Computed values

We ran r2SCAN shifted to the HSE06 gap on Li<sub>2</sub>SrGeSe<sub>4</sub> (I-42m, No. 121) and found that its refractive index in the long-wavelength limit is 2.32, its ε<sub>∞</sub> is 5.38, its refractive index n (λ = 589 nm) is 2.45, its optical anisotropy Δn in the long-wavelength limit is 0.041, its Δn at 589 nm is 0.053 and its direct absorption edge (α = 1 μm⁻¹) is 3.34 eV. When Tl<sub>2</sub>HgPdCl<sub>6</sub> (C2/m, No. 12) is calculated with r2SCAN+rVV10 shifted to the HSE06 gap, the refractive index in the long-wavelength limit is 2.07, the ε<sub>∞</sub> is 4.30, the refractive index n (λ = 589 nm) is 2.18, the optical anisotropy Δn in the long-wavelength limit is 0.068, the Δn at 589 nm is 0.090 and the reciprocal dispersive power is 10.